Computed values

1. ZrCuSn (Pnma, no. 62), (210) surface plane: r²SCAN E_vac − E_F 4.01 eV
2. Ru2HfGa (P4/mmm): r²SCAN electronic density of states N(E_F) with SO coupling 0.46 per eV per atom
3. InSbTe2 (R3m, no. 160), hole-type charge carriers: r2SCAN+SOC (remark: The undoped crystal's own electrons and holes change the coefficient by 10 μV/K or more up to 10²⁰ per cm³ at 300 K, up to 10²⁰ at 600 K and up to 10²⁰ at 900 K, and the second set's often at heavier doping and lower temperature too. Those values hang on the overlap, and on giving electrons and holes the same relaxation time. r2SCAN can close a real gap. HSE06 gives these bands no gap) Seebeck coefficient S at T = 900 K and doping concentration 1e+20 cm⁻³ 50 μV K⁻¹, Seebeck coefficient S at T = 900 K and doping concentration 1e+21 cm⁻³ 83 μV K⁻¹
4. Sr3P4O13 (P-1, no. 2): r²SCAN phonon cut-off frequency ν_max 1280 1/cm, maximum longitudinal phonon frequency at the Gamma point 1280 1/cm, phonon band center 479 1/cm, Debye temperature from the mean lattice vibrational frequency 919 K, largest gap in the phonon spectrum 125 1/cm, zero-point energy correction 89.1 meV/atom
5. ScHfAg4 (P4/mmm, no. 123): r²SCAN average volume per atom 18.4 Å³ per atom
6. Cs2Rb3AuP2 (P6_3/mmc, no. 194): r2SCAN+rVV10 electron density-of-states effective mass 0.36 m_0, effective density of states for electrons at room temperature 5.5e+18 cm^-3, energy distance from the lowest conduction band to the next 0.33 eV, effective mass of a hole (m*_h) 1.3 m_0, hole DOS effective mass 2.6 m_0, 300 K effective density of valence-band states N_V 1.1e+20 cm^-3
7. Ce6MnSi2S14 (P3, no. 143): r²SCAN m_e* 17.00 m_0
8. ZnCdSn3O8 (Cm, no. 8), +1.5% uniaxial strain along [010]: PET-MAD-S 1.6 (machine-learned potential) average volume per atom 13.1 Å³ per atom
9. Zr2TiNi3PdAs4 (Pm): r²SCAN plasma frequency 0.94 eV, rms band velocity at the Fermi level 2.06 ×10⁵ m/s, bulk resistivity × electron mean free path 128 ×10⁻¹⁶ Ω m², minimum plasma frequency 0.75 eV, ħω_p (max) 1.05 eV, resistivity–mean free path product along the best axis 104 ×10⁻¹⁶ Ω m²
10. diamond-cubic Ge, pair made of a substitutional N impurity and a substitutional In impurity: HSE acceptor ionization energy (0/−1) 0.64 eV, (0/−1) thermodynamic transition level below the conduction band edge 0.11 eV
11. α-Zn2V2O7, vacant O site, site 8f at 0.22 0.42 0.11: HSE (remark: further charges may be stable) (+2/+1) thermodynamic transition level above the valence band edge 2.28 eV, (+2/+1) thermodynamic transition level below the conduction band edge 1.76 eV
12. Ba2YSe3 (C2/m, no. 12), at 300 K: r2SCAN+rVV10 frequency below which phonons contribute 50% of κ_L 47 1/cm, frequency below which phonons contribute 90% of κ_L 92 1/cm
13. Cu3InCr8S16 (R3m, no. 160): r²SCAN number of 3d electrons per copper atom in filled states 9.6, occupied Cu 3d band center relative to the Fermi level -2.08 eV, number of 5s electrons per indium atom in filled states 0.9, occupied In 5s band center relative to the Fermi level -7.58 eV, number of 5p electrons per indium atom in filled states 1.5, number of 3d electrons per chromium atom in filled states 4.7
14. Gd3BiO4Cl4 (Amm2, no. 38): r²SCAN m_e* 5.30 m_0
15. HfTiZn4 (F-43m, no. 216): r²SCAN bulk elastic modulus 120 GPa
16. SrZrTe4 (Cmcm, no. 63): r2SCAN+rVV10 Bader volume averaged over Sr sites 21.1 Å3, Bader volume averaged over Zr sites 15.0 Å3, Bader volume averaged over Te sites 40.4 Å3